First-principles data

crystal & space group & method & remark & result \\
\hline
non-crystalline Si$_{31}$C$_{35}$H$_{34}$ (density 2.326 g/cm³) & - & r2SCAN+rVV10 & a learned potential made the glass & harmonic heat capacity (500 K) 1.25 J/(g K); harmonic heat capacity (600 K) 1.36 J/(g K) \\
triclinic TlC$_3$H$_2$S & #2 & r2SCAN shifted to the HSE06 gap & - & refractive index at long wavelengths 2.37; electronic permittivity 5.61; refractive index at 589 nm 2.62; birefringence at long wavelengths 0.261; birefringence at 589 nm 0.356; onset of direct absorption at 1 per μm 2.55 eV \\